AuIn (P6₃/mmc) was studied in r2SCAN, where its density of states within about 0.4 eV of the Fermi level equals 0.402 states/eV per atom, its shear modulus (Hill average) equals 11.31 GPa, its Young's modulus (Hill average) equals 32.50 GPa, its elastic constant C11 equals 88.22 GPa, its elastic constant C12 equals 84.76 GPa and its elastic constant C13 equals 76.50 GPa. Ti3NbZn2 (P4/mmm) was studied in r2SCAN, where its nearest neighbours (Ti–Zn) equals 2.75 Å and its nearest neighbours (Ti–Nb) equals 2.80 Å. Within TM, the (100) surface of FrCuO2 (Cmcm) (13.7 Å film) is found to have a surface ionization energy of 3.45 eV. La₆Au₂CN (P2₁/c) was studied in r2SCAN, where its formation energy equals -0.75 eV/atom. B₃PAsSb (Imm2) was studied in PET-MAD-S 1.6 (machine-learned potential), where its shear modulus (Hill average) equals 114.3 GPa, its Young's modulus (Hill average) equals 267.1 GPa, its Poisson's ratio (Hill average) equals 0.169, its Vickers hardness (empirical estimate) equals 17.25 GPa, its longitudinal speed of sound in a polycrystal equals 7.547 km/s and its transverse speed of sound in a polycrystal equals 4.765 km/s. Within r²SCAN+rVV10, a-Si₀.₉₄Y₀.₀₆O₀.₈₂₆N₀.₇₆₃ (remark: a learned potential made the glass) is found to have a Cahill-Pohl minimum thermal conductivity at 300 K of 1.4 W/(m K), a Cahill-Pohl minimum thermal conductivity at high temperature of 1.8 W/(m K), a longitudinal speed of sound of 8.08 km/s and a transverse speed of sound of 4.60 km/s. Li(110) on Al-ended V2AlC(0001) (211 MAX structure) was studied in r²SCAN+rVV10, where its work of separation equals 1.85 J/m², its work of adhesion (at most twice the metal's surface energy) equals 1.10 J/m², its contact angle equals 0 degrees and its spacing equals 2.26 Å. Within PBEsol+DMFT, Na₃CrH₆ (C2/m) (-1.5% biaxial strain in the (001) plane, other dimensions held) is found to have a largest lasting moment of a d shell in the paramagnet of 3.277 μB and a largest instantaneous moment of a d shell of 3.455 μB. Within r2SCAN, CuZrS₃ (P2₁/m) is found to have a field gradient Vzz (Cu) of -4.11 ×10²¹ V/m², a field gradient's asymmetry (Cu) of 0.68, a quadrupole coupling size (Cu) of 21.9 MHz, a highest NQR line (Cu) of 11.8 MHz, a field gradient Vzz (Zr) of 4.22 ×10²¹ V/m² and a field gradient's asymmetry (Zr) of 0.29. Within Eliashberg theory (on r²SCAN's linear response, with PBEsol's spin-orbit correction), TiWB (Cmcm) is found to have a Sommerfeld coefficient γ in r2SCAN, with any correction for spin-orbit coupling of 4.29 mJ/(mol K²), a superconducting temperature by anisotropic Eliashberg theory in r2SCAN, with any correction for spin-orbit coupling of 0.0 K, an electron-phonon coupling λ of 0.30, a superconducting temperature by isotropic Eliashberg theory in r2SCAN, with any correction for spin-orbit coupling of 0.0 K, a product of λ and the phonons' mean square energy in r2SCAN, with any correction for spin-orbit coupling of 369 meV² and a logarithmic mean energy of the phonons that couple of 25.9 meV. Within r²SCAN+rVV10, Zr2HfS2Se4 (P3m1) (on the lattice of Zr2PtS2Se4) (remark: without LO-TO splitting) is found to have a highest zone-center phonon of 329 cm-1. Within r²SCAN+rVV10 with HSE06 band edges, a film of tetragonal MnPd (101) on monoclinic CaAl₄O₇ (100) (remark: this method failed a lab check: a barrier's change between two metals on one substrate) is found to have an electron barrier of 1.63 eV and a hole barrier of 4.25 eV. Within PBEsol, In₂SnPb (I-4m2) (-1% uniaxial strain along [010]) (remark: without LO-TO splitting) is found to have a highest zone-center phonon of 105 cm-1. Within r²SCAN+rVV10 shifted to the HSE06 gap, ZrP₂S₇ (Fddd) is found to have a calculated onset above band gap of 0.11 eV, an onset of direct absorption at 10 per μm of 3.58 eV, a direct absorption at 589 nm of 0.00 per μm and an efficiency of an ideal solar cell 0.5 μm thick by direct absorption of 10.2 %. The 119Sn Mössbauer spectrum of MgIn₁₂Sn₆ (R-3) was studied in r2SCAN, where its isomer shift against CaSnO3 or SnO2 (Sn) equals 2.66 mm/s, its quadrupole splitting (Sn) equals -0.71 mm/s, its field gradient Vzz (Sn) equals 8.00 ×10²¹ V/m² and its field gradient's asymmetry (Sn) equals 0.63. Within r2SCAN, barium hexafluoroplumbate (BaPbF₆) (R-3m) is found to have a nearest neighbours (Pb–F) of 2.07 Å and a nearest neighbours (Ba–F) of 2.79 Å. Within HSE06, a Cd antisite on the Ag site in wurtz-stannite Ag₂CdSiS₄ is found to have a transition level above valence band (+1/0) of 2.16 eV and a transition level below conduction band (+1/0) of 0.04 eV. Within the study of a defect (r²SCAN+rVV10, against HSE06's band edges), interstitial H in TaAg₃Po₄ (P-43m) is found to have a defect's formation energy in mid-gap, under the growth that favours it of 1.26 eV. Within HSE06, Ca₄ZnAl₂Si₃Te₂ (P6₃/mmc) is found to have a formation energy of -0.84 eV/atom. Within HSE06 + spin-orbit coupling, silver thioarsenate (Ag₃AsS₄) (Pmn2₁) is found to have a undoped conductivity over relaxation time (900 K) of 0.00039 ×10¹⁸ per Ω m s. Within r2SCAN, Zr3Mn2Ga6 (Pmmn) is found to have a shear modulus of 72.7 GPa, a Young's modulus of 177 GPa, a Poisson ratio of 0.21, a density of 7.13 g/cm³, a hydrostatic bulk modulus of 103 GPa and a universal anisotropy index of 0.05. Within r2SCAN, Y₂FeAlC (P4/mmm) is found to have a mean Bader basin volume (Y) of 15.9 Å³, a mean Bader basin volume (Fe) of 17.2 Å³, a mean Bader basin volume (Al) of 30.4 Å³ and a mean Bader basin volume (C) of 14.6 Å³. The (110) facet of caesium hexafluorotitanate (Cs₂TiF₆) (Fm-3m) (12.7 Å film) was studied in r2SCAN, where its surface ionization energy equals 8.66 eV. Within r2SCAN, RbK₂PtO₄ (I-4m2) is found to have a mean spins with what they induce (Pt) of 3 μB.